formula; symmetry; experiment; theory; result
babingtonite (Ca₂Fe₂Si₅O₁₄(OH)); -; density = 3.36 g/cm³ (babingtonite, approximate, natural mineral); r²SCAN+U; "convex hull distance ΔE_hull 1 meV/atom; ρ 3.38 g/cc"
monoclinic K₂BaCeO₄; P2/m; -; r2SCAN; "convex hull distance ΔE_hull 28 meV/atom; E_coh per atom 5.03 eV/atom; ρ 4.63 g/cc"
trigonal K₂Bi₂SnSe₆; P3̄1m; -; r²SCAN+rVV10; "convex hull distance ΔE_hull 37 meV/atom; E_coh per atom 3.18 eV/atom; ρ 5.34 g/cc; formation energy with SOC -0.704 eV/atom"
monoclinic KTl₃In₂I₆; C2/m; -; r²SCAN+rVV10; "convex hull distance ΔE_hull 33 meV/atom; E_coh per atom 2.62 eV/atom; ρ 5.44 g/cc; formation energy with SOC -0.735 eV/atom"
BaIn(BF4)F2; P1; -; r2SCAN; "convex hull distance ΔE_hull 52 meV/atom; E_coh per atom 4.99 eV/atom; ρ 4.34 g/cc"
orthorhombic C₂₄H₈; Cmc2₁; -; r²SCAN+rVV10; "convex hull distance ΔE_hull 692 meV/atom; E_coh per atom 5.75 eV/atom; ρ 1.24 g/cc"
monoclinic InPa(BO₃)₂; C2/c; -; r2SCAN; "convex hull distance ΔE_hull 97 meV/atom; E_coh per atom 6.51 eV/atom; ρ 5.69 g/cc; formation energy with SOC -2.699 eV/atom"
monoclinic PbIn₂NpBr₈; P2/m; -; r²SCAN+rVV10; "convex hull distance ΔE_hull 129 meV/atom; E_coh per atom 3.24 eV/atom; ρ 4.91 g/cc; formation energy with SOC -1.113 eV/atom"
CaLuGaO4; Pnma; -; r2SCAN; "convex hull distance ΔE_hull 0.0 meV/atom; E_coh per atom 6.03 eV/atom; ρ 6.08 g/cc"
orthorhombic vanadium(V) oxide (V₂O₅); Pnma; V2O5 (Pmmn): cohesive energy = 5.56 eV per atom, density = 3.35 g/cm³ (298 K); r²SCAN+rVV10; "convex hull distance ΔE_hull 55 meV/atom; E_coh per atom 5.90 eV/atom; ρ 3.00 g/cc"
K3Bi2PuSe6; C2/m; -; r²SCAN+rVV10; "convex hull distance ΔE_hull 0.0 meV/atom; E_coh per atom 3.55 eV/atom; ρ 5.78 g/cc; formation energy with SOC -1.172 eV/atom"
monoclinic ThB₂O₅; C2/c; ThB2O5 (monoclinic, C2/m): density = 5.53 g/cm³; r2SCAN; "convex hull distance ΔE_hull 8 meV/atom; E_coh per atom 7.24 eV/atom; ρ 5.45 g/cc; formation energy with SOC -3.179 eV/atom"
BaZnOSe; P63mc; -; r2SCAN; "convex hull distance ΔE_hull 38 meV/atom; E_coh per atom 4.19 eV/atom; ρ 5.37 g/cc"
rhombohedral Na₄NiF₆; R3̄c; -; r²SCAN+U; "convex hull distance ΔE_hull 36 meV/atom; ρ 3.32 g/cc"
Rb2LiPSe4; Fddd; -; r²SCAN+rVV10; "convex hull distance ΔE_hull 32 meV/atom; E_coh per atom 3.18 eV/atom; ρ 3.57 g/cc"
trigonal KRuAsO₆; P312; -; r2SCAN; "convex hull distance ΔE_hull 68 meV/atom; E_coh per atom 4.27 eV/atom; ρ 3.97 g/cc"